First-principles data

Sr3AgO4 (space group P4/mmm)
functional: r2SCAN
mean Bader charge (Ag): 0.75 e
mean Bader charge (Sr): 1.54 e
mean Bader charge (O): -1.34 e